DFT results

PBE+D3(BJ) predicts that a sheet of InGaSe2 has a lowest optical phonon at the zone centre (negative if imaginary) of 43.71 cm⁻¹.